Computed values

HSE03 run on antiperovskite CCo3Mg, Pb substitutional on Mg (PbMg), 1 in 8 finished: spin polarisation of the electronic states near the Fermi level = -39.60 %, maximum local spin moment = 1.701 Bohr magnetons
PBEsol run on La3Cu2BiO8 (P4mm), Cr substituting for Cu (site 1 of 2), 1 in 4 finished: spin polarisation of the electronic states near the Fermi level = 63.76 %, net μ_spin per cell = 2.43 Bohr magnetons, maximum local spin moment = 2.116 Bohr magnetons
r2SCAN run on orthorhombic Mn4NbTi3 (Pmmm), Cd substitutional on Mn (CdMn) (next to 4 Nb and 4 Ti), 6.25% Cd finished: spin polarisation of the electronic states near the Fermi level = -53.27 %, net μ_spin per cell = 6.225 Bohr magnetons, maximum local spin moment = 1.301 Bohr magnetons
HSE06 run on monoclinic pentavanadium octasulfide (C2/m), Mn substitutional on vanadium (Mn_{V}) (site 3 of 3), 1 in 10 finished: spin polarisation of the electronic states near the Fermi level = 99.39 %, net μ_spin per cell = 20 Bohr magnetons, maximum local spin moment = 3.624 Bohr magnetons
r2SCAN run on GdAu2In (Fm-3m), (110) surface, 4.9 Å film (remark: doubtful) finished: spin polarisation of the electronic states near the Fermi level = -4.31 %